Task: estimate the r²SCAN+rVV10 result for Y2LaCaSe4 (P2/m, No. 10).
Answer: energy above hull (E_hull) 22 meV per atom, cohesive energy Ec 5.40 eV atom⁻¹, total DOS at the Fermi energy 0.43 per eV per atom, unenhanced Sommerfeld coefficient γ 8.08 mJ/(mol K²) and D_calc 5.55 g/cc

Q: What does r²SCAN give for AlAuNd (Pnma, No. 62) (remark: 4f levels left out)?
A: The energy above hull (E_hull) is 0.0 meV per atom, the total DOS at the Fermi energy is 0.69 per eV per atom, the unenhanced Sommerfeld coefficient γ is 4.89 mJ/(mol K²), the D_calc is 9.18 g/cc and the spin-orbit-corrected formation energy per atom is -0.823 eV atom⁻¹.

Task: estimate the r²SCAN result for Zn5Au2Sr (Immm, No. 71).
Answer: energy above hull (E_hull) 59 meV per atom, cohesive energy Ec 2.34 eV atom⁻¹, total DOS at the Fermi energy 0.38 per eV per atom, unenhanced Sommerfeld coefficient γ 7.20 mJ/(mol K²), D_calc 8.83 g/cc and spin-orbit-corrected formation energy per atom -0.349 eV atom⁻¹

Q: What does r²SCAN give for Bi3Pd4Ca2 (Cmce, No. 64)?
A: The energy above hull (E_hull) is 48 meV per atom, the cohesive energy Ec is 3.63 eV atom⁻¹, the total DOS at the Fermi energy is 0.34 per eV per atom, the unenhanced Sommerfeld coefficient γ is 7.20 mJ/(mol K²), the D_calc is 9.23 g/cc and the spin-orbit-corrected formation energy per atom is -0.546 eV atom⁻¹.

Task: estimate the r²SCAN result for ordered Cr2Ga0.5Al0.5C (P-6m2, No. 187).
Answer: energy above hull (E_hull) 1 meV per atom, cohesive energy Ec 4.56 eV atom⁻¹, total DOS at the Fermi energy 0.46 per eV per atom, unenhanced Sommerfeld coefficient γ 4.36 mJ/(mol K²) and D_calc 6.04 g/cc

Q: What does r²SCAN give for InAu4Zr5 (P4/mmm, No. 123)?
A: The energy above hull (E_hull) is 57 meV per atom, the cohesive energy Ec is 4.96 eV atom⁻¹, the total DOS at the Fermi energy is 0.87 per eV per atom, the unenhanced Sommerfeld coefficient γ is 20.6 mJ/(mol K²), the D_calc is 11.25 g/cc and the spin-orbit-corrected formation energy per atom is -0.541 eV atom⁻¹.

Task: estimate the r²SCAN result for MgTiPd2Cu2Al2 (P-4m2).
Answer: energy above hull (E_hull) 56 meV per atom, cohesive energy Ec 4.23 eV atom⁻¹, total DOS at the Fermi energy 0.39 per eV per atom, unenhanced Sommerfeld coefficient γ 7.36 mJ/(mol K²) and D_calc 6.72 g/cc

Task: estimate the r²SCAN result for Ru3PuC (Pm-3m, No. 221).
Answer: energy above hull (E_hull) 0.0 meV per atom, cohesive energy Ec 6.10 eV atom⁻¹, total DOS at the Fermi energy 0.43 per eV per atom, unenhanced Sommerfeld coefficient γ 5.10 mJ/(mol K²), D_calc 13.02 g/cc and spin-orbit-corrected formation energy per atom -0.202 eV atom⁻¹

Q: What does r²SCAN give for PaThO4 (R-3m, No. 166)?
A: The energy above hull (E_hull) is 17 meV per atom, the cohesive energy Ec is 7.94 eV atom⁻¹, the total DOS at the Fermi energy is 0.30 per eV per atom, the unenhanced Sommerfeld coefficient γ is 4.20 mJ/(mol K²), the D_calc is 10.3 g/cc and the spin-orbit-corrected formation energy per atom is -4.000 eV atom⁻¹.

Q: What does r²SCAN give for Mn5Y2B4 (Fmmm, No. 69)?
A: The energy above hull (E_hull) is 89 meV per atom, the cohesive energy Ec is 4.78 eV atom⁻¹, the total DOS at the Fermi energy is 0.41 per eV per atom, the unenhanced Sommerfeld coefficient γ is 10.8 mJ/(mol K²) and the D_calc is 5.93 g/cc.

Task: estimate the r²SCAN result for Rh2NiMn (I-4m2, No. 119).
Answer: energy above hull (E_hull) 46 meV per atom, cohesive energy Ec 4.86 eV atom⁻¹, total DOS at the Fermi energy 0.96 per eV per atom, unenhanced Sommerfeld coefficient γ 9.08 mJ/(mol K²) and D_calc 10.23 g/cc

Task: estimate the r²SCAN result for In3Nb4Hf2C3 (C2/c, No. 15).
Answer: energy above hull (E_hull) 0.0 meV per atom, cohesive energy Ec 6.34 eV atom⁻¹, total DOS at the Fermi energy 0.32 per eV per atom, unenhanced Sommerfeld coefficient γ 9.1 mJ/(mol K²), D_calc 9.43 g/cc and spin-orbit-corrected formation energy per atom -0.636 eV atom⁻¹

Q: What does r²SCAN give for Ga5Zn3Ca4 (Pm, No. 6)?
A: The energy above hull (E_hull) is 2 meV per atom, the cohesive energy Ec is 2.76 eV atom⁻¹, the total DOS at the Fermi energy is 0.34 per eV per atom, the unenhanced Sommerfeld coefficient γ is 9.5 mJ/(mol K²) and the D_calc is 4.71 g/cc.

Task: estimate the r²SCAN result for Mg2AgBi (P4/mmm).
Answer: energy above hull (E_hull) 156 meV per atom, cohesive energy Ec 2.25 eV atom⁻¹, total DOS at the Fermi energy 0.36 per eV per atom, unenhanced Sommerfeld coefficient γ 3.40 mJ/(mol K²), D_calc 6.79 g/cc and spin-orbit-corrected formation energy per atom -0.091 eV atom⁻¹

Task: estimate the r²SCAN result for Al2GaAgLa (Imm2, No. 44).
Answer: energy above hull (E_hull) 4 meV per atom, cohesive energy Ec 3.88 eV atom⁻¹, total DOS at the Fermi energy 0.27 per eV per atom, unenhanced Sommerfeld coefficient γ 3.10 mJ/(mol K²) and D_calc 5.93 g/cc

Q: What does r²SCAN give for Cu4Dy3Si4 (Immm, No. 71)?
A: The energy above hull (E_hull) is 6 meV per atom, the total DOS at the Fermi energy is 0.20 per eV per atom, the unenhanced Sommerfeld coefficient γ is 5.2 mJ/(mol K²) and the D_calc is 7.77 g/cc.